Simulation summary

Q: What does HSE06, harmonic, at constant volume give for triclinic Cr6O11 [P-1, triclinic]?
A: The HSE06 harmonic constant-volume heat capacity C_V at 298 K is 296 J/(mol K).

Q: What does harmonic phonons in HSE06 (as a correction to r2SCAN's) give for Bi2TiO5 [Cmc21]?
A: The HSE06 harmonic constant-volume heat capacity C_V at 298 K is 160.0 J/(mol K), the upper edge divided by lower edge of the lowest-frequency gap in the HSE06 phonon spectrum (set to 1 without a gap) is 1.12, the ω_max(Γ) (HSE06, no LO-TO splitting) is 907 cm⁻¹, the HSE06 imaginary soft-mode frequency (most negative value, 0 if none) is 0 cm⁻¹, the lowest ω_opt(Γ) from HSE06 (< 0 if imaginary) is 52 cm⁻¹ and the HSE06 mean phonon frequency ⟨ω⟩ is 310 cm⁻¹.